Computed values

Calculations on V10Mn (C2/m) with r2SCAN meta-GGA yield a volume per atom of 13.2 Å³ per atom.

Calculations on Sr3AsN (Pm-3m) with r2SCAN+rVV10 yield an elastic constant C11 of 126 GPa, an elastic constant C12 of 17.9 GPa and an elastic constant C44 of 38.1 GPa.

With r2SCAN meta-GGA, we obtain for Y₂NiSi (Amm2, No. 38) a L* of 78, an a* of -3, a CIELAB yellow-blue coordinate b* of 10 and a chroma (C*ab) of 11.

Calculations on an isolated Te solute atom in TiPt₈ (I4/mmm, No. 139) with r2SCAN meta-GGA (remark: it replaces Ti) yield a solution energy referenced to the solute chemical potential at saturation of 1.25 eV and a solute relaxation volume of 7.3 Å³ per solute atom.

With r2SCAN+rVV10, we obtain for PrCd(110) [Pm3̄m] on a TiAl(110) [P4/mmm] substrate a work of separation of 2.07 J m-2, a shortest interatomic distance across the interface of 2.70 Å and a ΔΦ (PrCd relative to TiAl) of -0.74 eV.

Calculations on Sr₂Cu₂ZnO₂S₂ (I4/mmm, No. 139) with r2SCAN + SOC yield an undoped a-axis Seebeck coefficient at 900 K of -193 μV K⁻¹ and a c-axis Seebeck coefficient αc (undoped, T = 900 K) of -810 μV K⁻¹.

With the Bethe-Salpeter equation (on r2SCAN's bands), we obtain for sodium plumbite (Na₂PbO₂) (Pbcn, No. 60) a S1 exciton binding energy (BSE) of 0.643 eV, a singlet–triplet energy gap ΔEST of 327.3 meV, an oscillator strength f of the lowest-energy bright exciton, maximized over light polarization of 5.1 per nm³, a total oscillator strength of the lowest bright exciton of 1.71 per nm³, an energy difference ΔE between the first non-dark singlet state and the lowest singlet state of 7 meV and a first bright exciton energy above S1 of 7 meV.

With r2SCAN meta-GGA, we obtain for Ti₅Mo (P1̄, No. 2) a shear modulus of 52.8 GPa, an E of 139 GPa, a lateral contraction ratio ν of 0.32, a ρ of 5.52 g/cm³, a bulk modulus (K) of 127 GPa and a universal anisotropy index A^U of 0.27.

Calculations on CaU₃P₄ (Cmmm, No. 65) with r2SCAN meta-GGA yield an absorptive part of the interband relative permittivity at 0.5 eV of 24, an absorptive part of the interband relative permittivity at 0.75 eV of 17, an absorptive part of the interband relative permittivity at 1 eV of 9.8, an absorptive part of the interband relative permittivity at 1.25 eV of 8.3, an absorptive part of the interband relative permittivity at 1.5 eV of 8.5 and an absorptive part of the interband relative permittivity at 2 eV of 7.7.

With TPSS, we obtain for Hf₂IrRhFe₂Ga₂ (P4̄m2, No. 115) a mean density of states in a window of roughly ±0.2 eV centred on EF of 0.136 states/eV per atom.

Calculations on AcSiSe₃ (P2₁/c, No. 14) with r2SCAN meta-GGA yield a ρ of 5.81 g/cm³, an energy relative to the most stable decomposition products of -84 meV per atom and a cohesive energy (E_coh) of 4.66 eV atom⁻¹.

With r2SCAN+U+rVV10, we obtain for CdMn₂WO₆ (R3, No. 146) a formation enthalpy of -2.00 eV atom⁻¹.

With r2SCAN meta-GGA, we obtain for NaPdF₄ (P2₁/c, No. 14) an avg. spin mag. moment per Pd (own + induced) of 1 μB.

With HSE06 hybrid DFT, we obtain for LiRhNiIn (F4̄3m, No. 216) a calculated electronic band gap of 0.00 eV.

With r2SCAN meta-GGA, we obtain for La₆MgCo₂ (C2/m, No. 12) a bulk elastic modulus of 30 GPa.

Calculations on ordered Mg₀.₅Hg₀.₅Te (P4̄m2, No. 115) ((001) in-plane biaxial strain of -1%) with BLYP (remark: without LO-TO splitting) yield a highest Γ-point phonon frequency of 244 cm^-1.